Simulation summary

When Ti3Os (Immm) is calculated with vdW-DF2, the cell volume is 133.5 Å³, the number of formula units Z is 2 and the volume per atom is 16.69 Å³.
We ran vdW-DF-C09 on B1 InN and found that its cell volume is 102.9 Å³, its number of formula units Z is 4 and its volume per atom is 12.86 Å³.
When cubic PbVO3 (Pm-3m) is calculated with DFT (r2SCAN), the volume of the conventional unit cell (5 atoms) is 58.33 Å³.
When ScNbS<sub>4</sub> (No. 13) is calculated with r²SCAN+SOC, the volume of the unit cell is 244.8 Å³, the number of formula units Z is 2 and the volume per atom is 20.40 Å³.
We ran rev-vdW-DF2 on PbZrCO (No. 156) and found that its cell volume is 75.84 Å³, its number of atoms in the cell is 4 and its volume per atom is 18.96 Å³.
We ran DFT (PBEsol) on Na2PtH6 (Fm-3m) and found that its unit cell volume (Z = 4) is 380.0 Å³ and its volume per atom is 10.56 Å³.
When CsCl-type RuGa is calculated with DFT (PBE), the volume of the unit cell is 27.76 Å³ and the number of atoms in the cell is 2.
When TlSrO<sub>2</sub>Cl (No. 12) is calculated with DFT (r2SCAN), the unit-cell volume is 417.6 Å³ and the number of formula units Z is 4.
When V<sub>2</sub>PdAgS<sub>4</sub> (No. 164) is calculated with r²SCAN+SOC, the cell volume V is 132.0 Å³ and the number of formula units Z is 1.
When VMn4Mo5 (P4/mmm) is calculated with DFT (r2SCAN) (remark: doubtful: a missing or small moment may come from starting with too little spin, or none), the unit cell volume is 133.4 Å³ and the number of formula units Z is 1.
We ran DFT (r2SCAN) on NiCoO(PO<sub>4</sub>) (No. 15) and found that its unit cell volume is 338.6 Å³, its number of formula units Z is 4 and its volume per atom is 10.58 Å³.
When HfNb<sub>2</sub>TiC<sub>4</sub> (No. 12) is calculated with DFT (PBE), the cell volume is 181.7 Å³ and the number of formula units Z is 2.
We ran LAK on AuCl3 (P21/c) and found that its volume of the unit cell (Z = 4) is 431.0 Å³ and its volume per atom is 26.94 Å³.
When Rb<sub>4</sub>ScCr<sub>2</sub>F<sub>12</sub> (No. 109) is calculated with r²SCAN+U, the conventional cell volume (Z = 4) is 1210 Å³ and the volume per atom is 15.92 Å³.
We ran DFT (r2SCAN) on SrCoRh4P2 (Immm) and found that its volume of the conventional unit cell (Z = 2) is 241.9 Å³ and its volume per atom is 15.12 Å³.
We ran r²SCAN+D3(BJ) on C<sub>18</sub>H<sub>12</sub>N<sub>4</sub> (No. 2) (remark: doubtful: the cell isn't fully relaxed) and found that its unit cell volume (34 atoms) is 357.2 Å³.
We ran DFT-LDA on Li<sub>2</sub>LuCl<sub>5</sub> (No. 87) and found that its cell volume V (16 atoms) is 340.5 Å³.
We ran r²SCAN+rVV10 on ordered MgTe<sub>0.75</sub>S<sub>0.25</sub> (No. 156) and found that its unit cell volume (8 atoms) is 243.5 Å³.
We ran PET-MAD-S 1.6 (machine-learned potential) on CdZn<sub>2</sub>S<sub>2</sub>Se (No. 119) and found that its volume of the unit cell is 269.4 Å³ and its number of atoms in the cell is 12.
We ran DFT (r2SCAN) on Tl<sub>2</sub>MoO<sub>6</sub> (No. 193) and found that its volume of the unit cell (Z = 2) is 231.3 Å³ and its volume per atom is 12.85 Å³.
When SmCoSi (No. 129) is calculated with DFT (PBEsol), the cell volume V (Z = 2) is 106.2 Å³.
We ran DFT (r2SCAN) on Ir<sub>2</sub>Ga<sub>2</sub>Ge (No. 60) and found that its volume of the conventional unit cell (Z = 8) is 618.0 Å³.
We ran DFT (r2SCAN) on TiFeZn (P3m1) and found that its unit-cell volume (12 atoms) is 168.5 Å³.
We ran DFT (PBEsol) on Ag<sub>2</sub>AsPN<sub>4</sub> (No. 82) and found that its unit cell volume is 187.7 Å³ and its number of formula units Z is 2.
We ran r²SCAN+U on V2OF5 (P1) and found that its cell volume V is 100.1 Å³ and its number of formula units Z is 1.
When Sr<sub>3</sub>Zn<sub>6</sub>AsP<sub>2</sub>Sb<sub>3</sub> (No. 157) is calculated with DFT (PBEsol), the unit-cell volume is 352.2 Å³, the number of atoms in the cell is 15 and the volume per atom is 23.48 Å³.
We ran DFT-LDA on Tl<sub>4</sub>GeSnF<sub>12</sub> (No. 164) and found that its unit cell volume is 269.7 Å³ and its number of formula units Z is 1.
When löllingite-type RuAs<sub>2</sub> is calculated with PET-OMAD-S+D3(BJ) (machine-learned potential), the unit cell volume (6 atoms) is 96.51 Å³ and the volume per atom is 16.09 Å³.
When La<sub>3</sub>RhPt<sub>2</sub>Sn<sub>3</sub> (No. 189) is calculated with DFT (r2SCAN), the conventional cell volume (9 atoms) is 212.6 Å³.
We ran DFT (r2SCAN) on KB2PO6 (P-1) and found that its volume of the conventional unit cell (Z = 1) is 106.3 Å³.
When HfTaTi2Si4 (Pm) is calculated with PET-OMAD-S (machine-learned potential), the cell volume (8 atoms) is 121.0 Å³.
We ran hybrid DFT (HSE06) on CaMgAu2Sn (F222) and found that its volume of the conventional unit cell (Z = 4) is 465.5 Å³.